compound; space group; functional; remark; result
Li2CaAu4; I4/mmm; DFT (PBE); -; magnetic moment 0.00 μB/formula unit
InI3; P21/c; r2SCAN+rVV10; -; total spin moment 0.00 μB per formula unit
BaFeGe2O6; C2/c; r2SCAN+U; -; net magnetic moment per f.u. 0.00 Bohr magnetons
LaNi2; I41/amd; r2SCAN meta-GGA; the magnetic order is undecided; total magnetic moment 0.20 μB/formula unit
LaRe2Si2; Imma; DFT (PBE); -; total spin moment 0.00 μB/formula unit
KNiO2; C2/m; r2SCAN+U; the magnetic order is undecided; magnetic moment per formula unit 1.0 μB
Ba2YAsO6; Fm-3m; r2SCAN meta-GGA; -; magnetic moment 0.00 μB per formula unit
HgPd(CN)2; Imm2; DFT-LDA; -; magnetic moment 0.00 μB/formula unit
Ni15Ti4O24; Cm; r2SCAN meta-GGA; -; total magnetic moment 0.00 μB/formula unit
MgNiO2; Fd-3m; r2SCAN+U; -; total magnetic moment 2.0 μB per formula unit
MnGaSn; I4/mmm; r2SCAN meta-GGA; -; total magnetic moment 0.00 μB per formula unit
BaRh3Zn2; P6/mmm; r2SCAN meta-GGA; -; magnetic moment 0.00 μB/formula unit
Nb3Co4Ag; C2/m; DFT (PBEsol); another spin order may be lower; net magnetic moment 1.85 μB per formula unit
Sc4Bi3; I-43d; r2SCAN+rVV10; -; total magnetic moment 3.00 μB per formula unit
CaIr2O6; P-31m; DFT-LDA; other calculations of this phase find no net moment; magnetic moment 1.90 μB per formula unit
Co3Rh2PtNi2; Cm; HSEsol; another spin order may be lower; total magnetic moment 10.12 μB/formula unit
CsN3; C2/m; r2SCAN+rVV10; -; total magnetic moment 0.00 μB per formula unit
ε1-Cu3Ge; -; r2SCAN meta-GGA; -; magnetic moment 0.00 μB/formula unit
DyCuOSe; P4/nmm; rMS-RPBEl; not the ground state; magnetic moment 4.98 μB per formula unit
Ta4Fe3; P6/mmm; PBEsol+SOC; -; net moment per formula unit 4.02 μB
CoPt7Si2; I4/mmm; DFT-LDA; another spin order may be lower; total magnetic moment 2.72 μB per formula unit
ReCrO4; C2/m; PBE+U; other calculations of this phase find no net moment; total spin moment 2.8 μB per formula unit
TlVPS5; C2/m; r2SCAN meta-GGA; -; total magnetic moment 1.00 μB per formula unit
EuBi10HfGe12Te36; C2; r2SCAN+rVV10; the magnetic order is undecided; net magnetic moment 7.00 μB per formula unit